Computed values

We ran r2SCAN with HSE06 band edges on Cd on K's site in K2CdO2 [Pbcn] (in the growth that favours it most) (remark: further charges may be stable) and found that its defect formation enthalpy with the Fermi energy at midgap is -0.14 eV.

When the sodium silver iodide NaAgI₆ [P1̄, #2] (+1.5% biaxial strain in the (001) plane, other dimensions held) is calculated with r²SCAN, the strain energy is 1.291 meV/atom and the average in-plane stress (σxx + σyy)/2 (tensile > 0) is 0.296 GPa.